At the PET-MAD-S 1.6 (machine-learned potential) level, MgSnCSe (space group R3m, No. 160) shows a volume of the unit cell (hexagonal axes) of 264.3 Å³ and a number of atoms in the cell of 12.
At the DFT (PBEsol) level, Zn$_{3}$SnO (space group Pm$\bar{3}$m, No. 221) shows a volume of the conventional unit cell of 77.67 Å³, a number of atoms in the cell of 5 and a volume per atom of 15.53 Å³.
According to DFT (PBEsol), Ir$_{4}$ZnAlB$_{4}$ (space group C2/m, No. 12) has a volume of the conventional unit cell (Z = 2) of 221.6 Å³.
According to rev-vdW-DF2, HgF (space group I4/mmm, No. 139) has a unit cell volume of 151.0 Å³ and a number of atoms in the cell of 8.
According to DFT-LDA, Cu$_{6}$BrCl$_{5}$ (space group P31m, No. 157) has a unit cell volume (Z = 1) of 222.2 Å³.
At the DFT (PBE) level, Cu$_{2}$PbTiSe$_{4}$ (space group I$\bar{4}$, No. 82) shows a cell volume V of 412.0 Å³, a number of atoms in the cell of 16 and a volume per atom of 25.75 Å³.
According to hybrid DFT (HSE06), TiGaN$_{2}$ (space group R3m, No. 160) has a volume of the conventional unit cell (hexagonal axes) of 280.1 Å³ and a number of formula units Z of 6.
At the SevenNet-l3i5 (machine-learned potential) level, Ti2FeRuCo2Al2 (space group P-4m2) shows a cell volume (8 atoms) of 103.0 Å³.
At the DFT (r2SCAN) level, fcc Pd shows a unit cell volume of 60.31 Å³, a number of atoms in the cell of 4 and a volume per atom of 15.08 Å³.
According to PET-MAD-S 1.6 (machine-learned potential), MoPd$_{3}$ (space group R$\bar{3}$m, No. 166) has a unit-cell volume (hexagonal axes, 12 atoms) of 181.6 Å³.
At the DFT (r2SCAN) level, Ca13In6F43 (space group R3) shows a unit cell volume (hexagonal axes, Z = 3) of 2288 Å³.
At the MACE-MPA-0 (machine-learned potential) level, Ca$_{3}$Ga$_{3}$Ge$_{2}$SbO$_{14}$ (space group P321, No. 150) shows a unit cell volume of 302.7 Å³ and a number of atoms in the cell of 23.